Computed values

* Co3Cu (P-6m2, no. 187), +0.8% biaxial strain in the (0001) plane: DFT (PBEsol) ε⊥ (normal to the (0001) plane) -0.518 %